DFT results

Crystal; Symmetry; System; Method; Remark; Result
InS; No. 160; -; r²SCAN+rVV10; -; "In phonon band center 119 cm^-1; S phonon band center 247 cm^-1"
BaCd2F6; No. 162; -; r2SCAN meta-GGA; -; calculated E_gap 4.85 eV
GaIr5Zr2; No. 55; -; r2SCAN meta-GGA; -; "mean Bader basin volume V_Bader of Zr 11.1 Å^3; mean Bader basin volume V_Bader of Ir 18.1 Å^3; mean Bader basin volume V_Bader of Ga 11.8 Å^3"
O6RhTeY; No. 163; -; r2SCAN meta-GGA; -; formation energy from the elements -1.92 eV/atom
AlBr4Hg2Tl; No. 1; -; r²SCAN+rVV10 shifted to the HSE06 gap; -; "calculated E_onset − Eg 0.17 eV; threshold energy for direct absorption of 10 per micrometer 2.91 eV; 589 nm absorption coefficient due to k-conserving transitions 0.00 per μm; ideal solar cell efficiency for a 0.5 μm thick absorber with direct absorption only 7.6 %"
O6OsSrTe; No. 149; -; r2SCAN meta-GGA; -; "Néel temperature TN 507 K; mean-field ordering temperature 917 K; Weiss temperature θW 917 K; spin-wave bandwidth 316 meV"
Cu9DyMg2; No. 194; -; r2SCAN meta-GGA; -; "Drude plasma energy ħΩ_p 4.53 eV; rms Fermi velocity ⟨v_F²⟩^(1/2) 5.23 ×10⁵ m/s; interconnect figure of merit ρλ 13.7 ×10⁻¹⁶ Ω m²; ħω_p,min 3.49 eV; highest plasma frequency ωp in any direction 6.11 eV; ρ × λ (best axis) 8.06 ×10⁻¹⁶ Ω m²"
Cl6RbVY; No. 163; -; r²SCAN + spin-orbit coupling; -; "MAE/V -0.0023 MJ/m³; magnetocrystalline energy -0.0039 meV per magnetic atom; net spin magnetization 0.13 T"
Li2O; No. 225; holes in the valence band; r²SCAN + spin-orbit coupling; -; "thermopower S with 1e+18 carriers/cm³ at 900 K 882 uV/K; thermopower S with 1e+19 carriers/cm³ at 900 K 684 uV/K; thermopower S with 1e+20 carriers/cm³ at 900 K 485 uV/K; thermopower S with 1e+21 carriers/cm³ at 900 K 290 uV/K"
In2Sc2Zn; No. 38; -; r2SCAN meta-GGA; -; total magnetic moment per atom 0.14 μ_B/atom
KF4; P4/mbm; -; r2SCAN meta-GGA; -; "F–F nearest-neighbor distance 1.40 Å; K–F nearest-neighbor distance 2.73 Å"
Sr2TiSnO6; C2/m; -; r²SCAN+D3(BJ)-ATM; -; static dielectric constant κ 27.9
(103)-oriented B4Cr2SiTi surface; No. 47; -; r2SCAN meta-GGA; -; work function Φ 4.61 eV
HfO2; Pca21; C on Hf's site; HSE06 hybrid DFT; further charges may be stable; "(-3/-2) defect level above the top of the valence band 4.99 eV; (-3/-2) defect level below the bottom of the conduction band 1.09 eV; (-4/-3) defect level above the top of the valence band 5.21 eV; (-4/-3) defect level below the bottom of the conduction band 0.87 eV"
C10H8Br2CdCl2N2; No. 14; -; r²SCAN+rVV10; -; bulk elastic modulus 16 GPa
(101)-oriented O8SeTe3 surface; No. 2; outermost layer O, subsurface O, Se, O, Te (out of Te2O), TeO (out of Te2O), 2 O, O, O and Te; r²SCAN+rVV10; -; "onset of empty surface states below the bulk CB edge 0.16 eV; tensile surface stress τ averaged over in-plane directions 0.1 N/m"
Li2MgCr3(SO4)6; P1; -; r²SCAN+U; -; "energy above the convex hull 41 meV atom⁻¹; D_calc 2.85 g/cm³"
C18H17NO4; No. 4; -; r²SCAN+rVV10; -; volume 9.1 A^3/atom
Cs3I2ORb; No. 71; -; HSE06 hybrid DFT; -; calculated E_gap 1.98 eV
Ge3O12Sb4; No. 220; -; r2SCAN meta-GGA; -; "avg. Bader charge (Ge) 2.51 e; avg. Bader charge (Sb) 2.06 e; avg. Bader charge (O) -1.31 e"
CoRhSi4; No. 97; -; HSE06 hybrid DFT; -; volume 12.8 A^3/atom
AlGePt; No. 216; -; PET-OMat-S (machine-learned potential); -; frequency of the highest optical mode at Γ in the computed cell 272.6 cm^-1
NbP2Sb2Ti3; No. 156; +3% strain applied along the [0001] axis; PET-OMat-S (machine-learned potential); without LO-TO splitting; highest Γ-point phonon frequency 405 cm^-1
melt-quenched amorphous Al0.63Zr0.27Hf0.1O1.69; -; -; r²SCAN+rVV10; a learned potential made the glass; "electronic contribution to the dielectric constant 3.61; ε_static 13.9"
FLa3Mo4O16; No. 2; La-site vacancy (V_{La}), 2i position, fractional coordinates 0.11, 0.16, 0.24; r²SCAN with HSE06 band edges; -; "ZPL (e⁻ capture at q = +1) 2.89 eV; relaxation energy for electron capture in charge state +1 1.99 eV; emission maximum assuming radiative electron capture by a center of charge +1 0.90 eV; emission linewidth at 300 K for electron capture by the +1 charge state 0.85 eV"
AuRhVW; No. 47; -; MACE-MPA-0 (machine-learned potential); -; wavenumber of the lowest-lying optical phonon at the Brillouin zone centre (negative if imaginary) 54.00 cm^-1
CuNi4SbSn2; No. 139; -; SOGGA11; -; formation energy from the elements 0.06 eV/atom
RuP3O9; C2/c; -; HSE06 hybrid DFT; -; "optical dielectric constant 2.97; index of refraction 1.72; Δn 0.018; sub-bandgap reflectance 0.070; electronic part of the polarisability (αel) 15.3 Å³ per formula unit"
Al4Ge2La2Ni; No. 139; -; BLYP; -; electronic density of states near the Fermi level (within about 0.2 eV) 0.561 states/eV per atom
SnSr5Te6; No. 12; -; r²SCAN+rVV10; -; "stiffness coefficient c11 66.8 GPa; stiffness coefficient c12 18.8 GPa; stiffness coefficient c13 27.8 GPa; stiffness coefficient c22 66.9 GPa; stiffness coefficient c23 27.8 GPa; stiffness coefficient c33 58.0 GPa"
F4KV; No. 33; -; r²SCAN+U shifted to the HSE06 gap; -; "long-wavelength index of refraction 1.47; optical dielectric constant 2.16; refractive index at 589 nm 1.48; static electronic birefringence 0.046; 589 nm birefringence 0.048; Abbe number Vd 61"
Ag7F12Fe; No. 148; -; HSE06 hybrid DFT; -; calculated energy gap for one spin direction 3.34 eV